Q: What does GFN1-xTB (tight binding) give for Nb2WS2Se4 (P3m1)?
A: The cell volume V (Z = 1) is 160.2 Å³ and the volume per atom is 17.80 Å³.

Task: estimate the PET-OMAD-S (machine-learned potential) result for CaMgGa2 (Fm-3m).
Answer: conventional cell volume 326.8 Å³, number of atoms in the cell 16 and volume per atom 20.42 Å³

Task: estimate the LAK result for YGe2TaO8 (I-4m2).
Answer: unit cell volume 290.7 Å³, number of formula units Z 2 and volume per atom 12.11 Å³

Q: What does PBEsol give for Cu2InGaO4 (P-3m1)?
A: The unit cell volume (8 atoms) is 98.03 Å³.

Q: What does SevenNet-0 (machine-learned potential) give for SrYAuSeTe2 (Cmcm)?
A: The volume of the unit cell is 699.5 Å³ and the number of atoms in the cell is 24.

Task: estimate the LDA result for LiCu2Al (Fm-3m).
Answer: unit cell volume (Z = 4) 190.6 Å³

Task: estimate the Stillinger-Weber (force field) result for Zn5HgS2Te4 (P3m1).
Answer: conventional cell volume (Z = 1) 311.3 Å³

Q: What does r2SCAN give for Ag5Cu4 (P31m)?
A: The cell volume V (9 atoms) is 133.8 Å³.

Task: estimate the r2SCAN result for Tb2Pt9Ge3 (C2/c).
Answer: unit-cell volume 939.7 Å³ and number of atoms in the cell 56

Q: What does r2SCAN give for Pu2Ti2O5Se2 (I4/mmm)?
A: The volume of the conventional unit cell is 353.8 Å³ and the number of atoms in the cell is 22.

Q: What does r2SCAN give for Mg2Ir5B2As (P4/mbm)?
A: The unit-cell volume is 261.4 Å³ and the number of formula units Z is 2.

Task: estimate the r2SCAN result for ThMgSi2 (I41/amd).
Answer: volume of the conventional unit cell (32 atoms) 660.8 Å³

Q: What does r2SCAN give for Ag24Mg7TiF48 (P-1)?
A: The volume of the unit cell is 1064 Å³, the number of atoms in the cell is 80 and the volume per atom is 13.30 Å³.

Q: What does SOGGA give for VW2C2N (Amm2)?
A: The volume of the unit cell is 116.0 Å³, the number of formula units Z is 2 and the volume per atom is 9.664 Å³.

Task: estimate the PBEsol result for In2AlN3 (Imm2).
Answer: unit cell volume (12 atoms) 163.4 Å³

Task: estimate the PBE result for chalcopyrite CdSiAs2.
Answer: unit cell volume (16 atoms) 399.7 Å³